Computed values

[r2SCAN+rVV10] trigonal Cs3As2Br6Cl3 (P-3m1): formation energy per atom = -1.36 eV/atom
[r2SCAN+rVV10] CuGe2Sb2 (P-3m1): formation energy per atom = 0.04 eV/atom
[r2SCAN+rVV10] trigonal Ge2Sb2S5 (P-3m1): formation energy per atom = -0.18 eV/atom
[r2SCAN] tetragonal NiPd9Zn2 (P4/mmm): formation energy per atom = -0.20 eV/atom
[MACE-MPA-0 (a learned potential that was trained on PBE), at its own relaxed structure and not DFT's] LBO (LBO): formation energy per atom = -2.38 eV/atom; vs expt.: formation enthalpy = -1113.7 kcal/mol for Li2B6O10 (polycrystal, 298 K, solution calorimetry)
[r2SCAN] rhombohedral BaRh3 (R-3m): formation energy per atom = -0.07 eV/atom
[PBEsol] orthorhombic CuPdAg4 (Pmmm): formation energy per atom = 0.01 eV/atom
[PBEsol] rhombohedral Lu5CuSe6S2 (R3m): formation energy per atom = -1.60 eV/atom
[TPSS] orthorhombic ZrTa2NbB4 (Pmm2): formation energy per atom = -0.82 eV/atom
[r2SCAN+rVV10] TiSnGe2Se6 (R3): formation energy per atom = -0.59 eV/atom
[PET-OMat-S (machine-learned potential)] tetragonal Hf4Mn (I4/m): formation energy per atom = -0.06 eV/atom
[PET-OMat-S (machine-learned potential)] Cr3Si-type Mo3Al: formation energy per atom = -0.21 eV/atom
[r2SCAN] RbNa2SbO4 (I-42m): formation energy per atom = -1.74 eV/atom
[HSE06] Ta2Pd (Fmmm): formation energy per atom = -0.30 eV/atom
[PBEsol] trigonal RbLiTeCl6 (P312): formation energy per atom = -1.27 eV/atom
[PBE+D3] andradite (Ca3Fe2Si3O12): formation energy per atom = -2.63 eV/atom; vs expt.: formation enthalpy = -5770 kJ/mol, or -2.9901 eV/atom (andradite, 298 K, optimized from reaction equilibria, phase equilibria)
[r2SCAN] cubic Ho4CoCd (F-43m): formation energy per atom = -0.23 eV/atom
[r2SCAN] tetragonal FeIrPt2 (I4/mmm): formation energy per atom = -0.12 eV/atom
[LDA] tetragonal Ti2CoAg (I4/mmm) (remark: doubtful: it includes the strain energy of another functional's geometry): formation energy per atom = -0.06 eV/atom
[HSE06] cubic In6Al2O (Fm-3m): formation energy per atom = 0.01 eV/atom
[r2SCAN] tetragonal MgZr5 (P4/mmm): formation energy per atom = 0.04 eV/atom
[r2SCAN] hexagonal Mo2Ni3P (P63/mmc): formation energy per atom = -0.32 eV/atom
[r2SCAN+rVV10] hexagonal Pt3Au (P-6m2): formation energy per atom = 0.05 eV/atom
[RPA@r2SCAN] cubic WPtAgAl (F-43m): formation energy per atom = 0.26 eV/atom
[r2SCAN] monoclinic KHoBeF6 (P21/m): formation energy per atom = -3.92 eV/atom
[r2SCAN+U] triclinic MgV2O4 (P1): formation energy per atom = -2.64 eV/atom
[HSE06] orthorhombic Ta2Al3Pb (Fmmm): formation energy per atom = 0.09 eV/atom
[r2SCAN] tetragonal ScNi5Sb (P4/mmm): formation energy per atom = -0.21 eV/atom
[r2SCAN] YCuW2O8 (P2/c): formation energy per atom = -2.47 eV/atom
[r2SCAN+rVV10] triclinic ZnC8O4F4·4H2O (P-1): formation energy per atom = -1.01 eV/atom
[r2SCAN] orthorhombic RhNbO4 (Cmmm): formation energy per atom = -2.03 eV/atom
[r2SCAN+U] triclinic Y7Cu16TaO32 (P1): formation energy per atom = -1.88 eV/atom